Calculated properties

C7H7BF3KO (No. 29) by r2SCAN+rVV10 => in-plane electron mass 2.9 m0, me* (DOS) 3.4 m0, effective density of states at the conduction band edge at 300 K 1.6e+20 cm⁻³, ΔE to next CB 0.05 eV, hole mass mh along the layers 40 m0, density of states effective mass of holes 19 m0